zirconium nickel silicide (ZrNiSi2) (Pmc21) was studied in r²SCAN, where its unit cell volume equals 119.9 Å³, its number of atoms in the cell equals 8 and its volume per atom equals 14.99 Å³.
tantalum telluride (Ta3Te4) (P63/m) was studied in PET-MAD-S 1.6 (machine-learned potential), where its volume of the conventional unit cell (14 atoms) equals 362.7 Å³.
Within r²SCAN-L, the Yb-Hg-Sn compound YbHgSn (P63mc) is found to have a volume of the conventional unit cell (6 atoms) of 154.8 Å³ and a volume per atom of 25.79 Å³.
Ge2BiSb3Te8 (Cm) was studied in GGA-PBEsol, where its cell volume V (28 atoms) equals 821.7 Å³.
Within r²SCAN, titanium tantalum boride (TiTaB) (Cmcm) is found to have a cell volume of 157.4 Å³, a number of formula units Z of 4 and a volume per atom of 13.12 Å³.
ordered BaTe0.5Se0.5 (R-3m) was studied in r²SCAN+rVV10, where its unit-cell volume (hexagonal axes, 12 atoms) equals 473.6 Å³.
nickel zinc indium antimonide (NiZnInSb) (P3m1) was studied in SevenNet-0 (machine-learned potential), where its unit cell volume (4 atoms) equals 78.55 Å³.
the Mg-Hf-Ti compound MgHf2Ti (P4/mmm) was studied in GGA-PBEsol, where its cell volume V (Z = 1) equals 81.68 Å³.
Within GGA-PBEsol, the Co-Cu-Al compound CoCu2Al (P4/mmm) is found to have a conventional cell volume (4 atoms) of 45.70 Å³.
Within GGA-PBEsol, AlGeP (P3m1) is found to have a unit cell volume of 127.9 Å³ and a number of formula units Z of 2.
Within PET-OMAD-S (machine-learned potential), rock-salt VC (Fm-3m) is found to have a volume of the unit cell of 69.76 Å³, a number of formula units Z of 4 and a volume per atom of 8.720 Å³.
Within PET-OMAD-S (machine-learned potential), MgNa2SnSe4 (C2/m) is found to have a volume of the unit cell of 370.5 Å³ and a number of atoms in the cell of 16.
GdRu2 (P63/mmc) was studied in AM05, where its cell volume equals 207.2 Å³, its number of formula units Z equals 4 and its volume per atom equals 17.27 Å³.
Rb4Hf4Ge3O16 (Pc) was studied in r²SCANh, where its unit-cell volume (54 atoms) equals 1086 Å³.
tetrataenite (FeNi) was studied in WC, where its unit cell volume equals 21.67 Å³ and its number of atoms in the cell equals 2.
Within LDA, Rh3Ge (Pm-3m) is found to have a cell volume V (Z = 1) of 53.70 Å³.
Within r²SCAN, chalcopyrite ZnGeAs2 (I-42d) is found to have a volume of the conventional unit cell of 360.8 Å³ and a number of atoms in the cell of 16.
Within r²SCAN, sodium silver chloride (NaAg2Cl3) (I4/mmm) is found to have a cell volume (Z = 2) of 258.2 Å³.
Within BEEF-vdW, tetragonal rutile SnO2 is found to have a unit-cell volume of 75.96 Å³ and a number of formula units Z of 2.
Cs4Ca2Cl4I3Br (Amm2) was studied in r²SCAN, where its cell volume V equals 1133 Å³ and its number of formula units Z equals 2.
Within BLYP, indium aluminum molybdenum oxide (InAlMo2O8) (P-3m1) is found to have a unit cell volume of 216.2 Å³ and a number of formula units Z of 1.
ZrSeS (P2/m) was studied in rVV10, where its unit cell volume (Z = 2) equals 147.8 Å³ and its volume per atom equals 24.63 Å³.
hafnium tantalum carbide (Hf2Ta2C3) (C2/m) was studied in r²SCAN, where its unit cell volume (14 atoms) equals 184.5 Å³.
La2Y2PtCu3 (Pmm2) was studied in GGA-PBEsol, where its cell volume equals 180.6 Å³ and its number of atoms in the cell equals 8.